With r2SCAN+rVV10, we obtain for CrUSe4 (P2/m) a sizes of spin moments (with spin-orbit coupling, Cr) of 2.89 μB, a sizes of spin moments (with spin-orbit coupling, U) of 1.32 μB and a sizes of spin moments (with spin-orbit coupling, Se) of 0.12 μB.
Calculations on KBa4Np3O12 (Im-3m) with r2SCAN yield a sizes of spin moments (with spin-orbit coupling, Np) of 1.57 μB.
With r2SCAN, we obtain for Sc2WCo5B2 (P4/mbm) a sizes of spin moments (with spin-orbit coupling, Sc) of 0.19 μB, a sizes of spin moments (with spin-orbit coupling, W) of 0.19 μB and a net spin moment (with spin-orbit coupling) of 3.09 μB per formula unit.
Calculations on lithium cerium uranium fluoride (Li<sub>2</sub>CeUF<sub>8</sub>) (I-4) with r2SCAN+U yield a sizes of spin moments (with spin-orbit coupling, Ce) of 0.96 μB, a sizes of spin moments (with spin-orbit coupling, U) of 2.41 μB and a net spin moment (with spin-orbit coupling) of 3.89 μB per formula unit.
Calculations on FeNi15Sb4 (P4/mmm) with r2SCAN yield a sizes of spin moments (with spin-orbit coupling, Fe) of 3.24 μB and a net spin moment (with spin-orbit coupling) of 6.10 μB per formula unit.
With r2SCAN+U, we obtain for thallium beryllium molybdenum fluoride (TlBe<sub>2</sub>MoF<sub>8</sub>) (R-3) a sizes of spin moments (with spin-orbit coupling, Mo) of 1.78 μB and a net spin moment (with spin-orbit coupling) of 3.00 μB per formula unit.
With r2SCAN+rVV10, we obtain for TiCsPo<sub>2</sub> (C2/c) a sizes of spin moments (with spin-orbit coupling, Ti) of 1.00 μB.
Calculations on iron iridium silicide (Fe<sub>5</sub>IrSi<sub>2</sub>) (P-4m2) with r2SCAN yield a sizes of spin moments (with spin-orbit coupling, Ir) of 0.18 μB and a net spin moment (with spin-orbit coupling) of 11.67 μB per formula unit.
Calculations on Rb3LiOsO4 (C2/c) with r2SCAN yield a sizes of spin moments (with spin-orbit coupling, Os) of 0.78 μB.
With r2SCAN, we obtain for intermetallic FeRh<sub>2</sub>Pt<sub>5</sub> (Fmmm) a sizes of spin moments (with spin-orbit coupling, Fe) of 3.48 μB, a sizes of spin moments (with spin-orbit coupling, Rh) of 0.86 μB, a sizes of spin moments (with spin-orbit coupling, Pt) of 0.35 μB and a net spin moment (with spin-orbit coupling) of 6.71 μB per formula unit.
With r2SCAN, we obtain for CuZnIrO4 (Imma) a sizes of spin moments (with spin-orbit coupling, Cu) of 0.60 μB and a sizes of spin moments (with spin-orbit coupling, Ir) of 0.32 μB.
Calculations on Ba<sub>2</sub>N<sub>2</sub>Te (C2/m) with r2SCAN+rVV10 yield a sizes of spin moments (with spin-orbit coupling, N) of 0.23 μB.
With r2SCAN, we obtain for intermetallic TaFeIrZn (F-43m) a sizes of spin moments (with spin-orbit coupling, Fe) of 2.37 μB and a sizes of spin moments (with spin-orbit coupling, Ir) of 0.19 μB.
With r2SCAN, we obtain for zirconium titanium antimonide (Zr<sub>3</sub>Ti<sub>2</sub>Sb<sub>3</sub>) (P6<sub>3</sub>/mcm) a sizes of spin moments (with spin-orbit coupling, Ti) of 0.45 μB.
Calculations on KMgNpCl6 (P-31c) with r2SCAN+rVV10 yield a sizes of spin moments (with spin-orbit coupling, Np) of 3.56 μB and a net spin moment (with spin-orbit coupling) of 3.88 μB per formula unit.
With r2SCAN+rVV10, we obtain for Li3TlPa2Se6 (C2/m) a sizes of spin moments (with spin-orbit coupling, Pa) of 0.85 μB.